When orthorhombic Na2Mg2Al(PO4)3 in Iba2 is calculated with r2SCAN, the cell volume is 1581 Å³ and the number of formula units Z is 8.
We ran SevenNet-l3i5 (machine-learned potential) on orthorhombic Sr2GaSn in Amm2 and found that its cell volume (Z = 2) is 267.4 Å³.
We ran MACE-MPA-0 (machine-learned potential) on tetragonal CaMn2Si2N in I4/mmm (remark: not the ground state) and found that its cell volume is 167.4 Å³ and its number of formula units Z is 2.
We ran PBE+U on monoclinic Ba3CuVO6 in C2/c and found that its cell volume (44 atoms) is 695.6 Å³ and its volume per atom is 15.81 Å³.
When orthorhombic silica (SiO2) in Ama2 is calculated with PBEsol, the cell volume is 372.5 Å³ and the number of atoms in the cell is 24.
When orthorhombic Ba2CdBi2 in Cmc21 is calculated with r²SCAN+rVV10, the cell volume is 786.8 Å³ and the number of atoms in the cell is 20.
When tetragonal ordered Mg0.5Hg0.5Se in I-42d is calculated with r²SCAN+rVV10, the cell volume (16 atoms) is 438.9 Å³.
When tetragonal Cu2Au5In in I4/mmm is calculated with r2SCAN, the cell volume (Z = 2) is 265.1 Å³ and the volume per atom is 16.57 Å³.
When trigonal RbScSe2 in P-3m1 is calculated with PBEsol, the cell volume is 107.5 Å³ and the number of atoms in the cell is 4.
When γ-iron disilicide is calculated with OFR2, the cell volume (Z = 4) is 152.4 Å³ and the volume per atom is 12.70 Å³.
We ran AM05 on MnP-type PdSn and found that its cell volume is 152.9 Å³, its number of formula units Z is 4 and its volume per atom is 19.11 Å³.
When orthorhombic MoPt3 in Pmmn is calculated with r2SCAN, the cell volume (Z = 2) is 121.6 Å³ and the volume per atom is 15.20 Å³.
We ran PBEsol on rhombohedral Li16Nb2N8O in R-3 and found that its cell volume (hexagonal axes) is 787.7 Å³ and its number of formula units Z is 3.
We ran r2SCAN on Ca2InN in Cmcm and found that its cell volume is 351.7 Å³, its number of formula units Z is 4 and its volume per atom is 21.98 Å³.
When monoclinic hafnium tetrachloride (HfCl4) in P2/c is calculated with PET-OMat-S+D3(BJ) (machine-learned potential), the cell volume (10 atoms) is 274.1 Å³.
We ran BLYP on perovskite neodymium scandate and found that its cell volume (20 atoms) is 272.2 Å³ and its volume per atom is 13.61 Å³.